{"formula": "orthorhombic Sr-Ca-Sn compound SrCaSn", "sg": "Pnma, No. 62", "xc": "r2SCAN meta-GGA", "unit-cell volume [Å³]": 420.0, "number of atoms in the cell": 12, "volume per atom [Å³]": 35.00}